Computed values

At the r²SCAN+rVV10 level, C₁₀H₈HgI₂N₂S₂ (space group #15) shows a V_zz at the N nucleus of -6.75 ×10²¹ V/m², a N quadrupolar coupling magnitude of 3.33 MHz, a highest N NQR frequency of 2.64 MHz, a V_zz at the S nucleus of -24.9 ×10²¹ V/m² and an EFG asymmetry parameter η at the S site of 0.79.
At the r²SCAN level, HfSe (space group I41md) shows a V_zz at the Hf nucleus of 6.01 ×10²¹ V/m², an EFG asymmetry parameter η at the Hf site of 0.17, a Hf quadrupolar coupling magnitude of 489 MHz, a highest Hf NQR frequency of 105 MHz, a V_zz at the Se nucleus of 3.80 ×10²¹ V/m² and an EFG asymmetry parameter η at the Se site of 0.51.
At the r²SCAN level, Na₃VO₃S (space group #161) shows a V_zz at the S nucleus of 4.50 ×10²¹ V/m², an EFG asymmetry parameter η at the S site of 0.00, a S quadrupolar coupling magnitude of 7.55 MHz and a highest S NQR frequency of 3.78 MHz.
According to r²SCAN, LaCu2Ga2 (space group P4/nmm) has a V_zz at the La nucleus of 5.62 ×10²¹ V/m², an EFG asymmetry parameter η at the La site of 0.00, a La quadrupolar coupling magnitude of 28.0 MHz and a highest La NQR frequency of 6.00 MHz.